DFT results

Crystal; Space group; Theory; Result
orthorhombic Mn2Fe3Al3; Immm; r2SCAN; "D_calc 5.66 g/cm3; signed distance to the hull of all other phases (positive above) 63 meV per atom; energy of cohesion 4.10 eV atom⁻¹; total density of states (TDOS) at E_F 0.48 per eV per atom"
Sc2FeGe2; C2/m; r2SCAN; E_form -0.68 eV atom⁻¹
MoCo2Ru; Pmm2; r2SCAN; "average partial charge on molybdenum by Bader partitioning 0.55 e; average partial charge on cobalt by Bader partitioning -0.12 e; average partial charge on ruthenium by Bader partitioning -0.30 e"
LaPdGeSi2; I4mm; r2SCAN; "occupation n_5d per La atom 2.1; occupied La 5d band centre relative to E_F -3.40 eV; occupation n_4f per La atom 0.2; occupied La 4f band centre relative to E_F -1.79 eV; occupation n_4d per Pd atom 9.2; occupied Pd 4d band centre relative to E_F -4.57 eV"
Sr2CuRuO6; C2/m; r2SCAN; computed energy band gap 0.33 eV
orthorhombic ScAgHfSe4; Imma; PBEsol; E_form -1.19 eV atom⁻¹
rhombohedral BiZn2ScO6; R3; r2SCAN; computed minimum direct band gap with spin-orbit coupling 1.80 eV
rhombohedral Ni2MnGeO6; R3; r2SCAN+U; "EFG V_zz (Mn) 0.191 ×10²¹ V/m²; asymmetry parameter of the electric field gradient at Mn 0.00; absolute value of the nuclear quadrupole coupling constant of manganese 1.52 MHz; position of the highest-frequency peak in the manganese NQR spectrum 0.457 MHz; EFG V_zz (Ge) 2.16 ×10²¹ V/m²; asymmetry parameter of the electric field gradient at Ge 0.00"